{"compound": "MnNi6Al", "space_group": "P4/mmm", "method": "DFT-PBE", "total spin moment [μB per formula unit]": 5.39}
{"compound": "Na2Mn(SeO4)2·2H2O", "space_group": "P2_1/c, monoclinic", "method": "r2SCAN+U", "total spin moment [μB per formula unit]": 0.00}
{"compound": "LaYV2O6", "space_group": "P4/mmm, tetragonal", "method": "HSE03", "remark": "not the ground state; doubtful", "total spin moment [μB per formula unit]": 4.0}
{"compound": "Li2TiO3 (lithium metatitanate)", "space_group": "C2/m, monoclinic", "method": "DFT-PBE", "total spin moment [μB per formula unit]": 0.00}
{"compound": "SrGeSe2", "space_group": "P2_1/c, monoclinic", "method": "r2SCAN+rVV10", "total spin moment [μB per formula unit]": 0.00}
{"compound": "Ti2Cu3", "space_group": "P4/nmm, tetragonal", "method": "DFT-PBEsol", "remark": "the magnetic order is undecided", "total spin moment [μB per formula unit]": 0.00}
{"compound": "CuAl2PSe2", "space_group": "I-4m2", "method": "DFT-HSE06", "total spin moment [μB per formula unit]": 0.00}
{"compound": "La2FeZnO6", "space_group": "R-3", "method": "DFT-PBEsol", "remark": "other calculations of this phase find no net moment", "total spin moment [μB per formula unit]": 2.0}
{"compound": "BaAgPuS3", "space_group": "Cmcm, orthorhombic", "method": "r2SCAN+rVV10", "total spin moment [μB per formula unit]": 5.00}
{"compound": "Mg2Sn3Se8", "space_group": "P213", "method": "r2SCAN+rVV10", "total spin moment [μB per formula unit]": 0.00}
{"compound": "Ga2HfO5", "space_group": "P2_1/c, monoclinic", "method": "DFT-r2SCAN", "total spin moment [μB per formula unit]": 0.00}
{"compound": "K4MnPtF12", "space_group": "R-3m, rhombohedral", "method": "DFT-PBE", "remark": "another spin order may be lower", "total spin moment [μB per formula unit]": 3.00}
{"compound": "LuCu2ScS4", "space_group": "Pm", "method": "HSEsol", "total spin moment [μB per formula unit]": 0.00}
{"compound": "Na2ZrTe3", "space_group": "C2/m, monoclinic", "method": "DFT-PBE", "total spin moment [μB per formula unit]": 0.00}
{"compound": "CdZn3S4", "space_group": "P-43m, cubic", "method": "r2SCAN+rVV10", "total spin moment [μB per formula unit]": 0.00}
{"compound": "Fe2ZnAl", "space_group": "I-4m2, tetragonal", "method": "DFT (LDA)", "remark": "another spin order may be lower", "total spin moment [μB per formula unit]": 4.09}
{"compound": "BaMg2LaMn", "space_group": "P4/mmm", "method": "DFT-PBEsol", "remark": "doubtful; another spin order may be lower", "total spin moment [μB per formula unit]": 1.46}
{"compound": "UZr2C3", "space_group": "C2/m", "method": "DFT-r2SCAN", "total spin moment [μB per formula unit]": 0.00}
{"compound": "CrCo4Ga2Si", "space_group": "P4/mmm", "method": "DFT-r2SCAN", "total spin moment [μB per formula unit]": 4.54}
{"compound": "La2Pd21P6", "space_group": "Fm-3m", "method": "DFT-r2SCAN", "total spin moment [μB per formula unit]": 0.00}
{"compound": "V2CoNiSi2", "space_group": "P-4m2", "method": "DFT-PBE", "remark": "another spin order may be lower", "total spin moment [μB per formula unit]": 0.72}
{"compound": "Sc4C3", "space_group": "I-43d, cubic", "method": "DFT-HSE06", "total spin moment [μB per formula unit]": 0.00}
{"compound": "SiAsTe3", "space_group": "R-3", "method": "DFT-HSE06", "total spin moment [μB per formula unit]": 0.00}
{"compound": "Ni6O7", "space_group": "P-1", "method": "DFT-HSE06", "total spin moment [μB per formula unit]": 0.00}